Simulation summary

rev-vdW-DF2 gives GeSeTe (P21/m, monoclinic) a volume of the unit cell of 162.3 Å³ and a number of formula units Z of 2.
r²SCAN predicts that Bi2GeSe5 (P21/c, monoclinic) has a volume of the unit cell of 1990 Å³ and a number of formula units Z of 8.
r²SCAN predicts that Ca2(O2)F2 (P-3m1) has a volume of the unit cell of 81.84 Å³, a number of atoms in the cell of 6 and a volume per atom of 13.64 Å³.
optPBE-vdW gives α′-Ag3In (Pm-3m, cubic) a volume of the unit cell (Z = 1) of 77.16 Å³.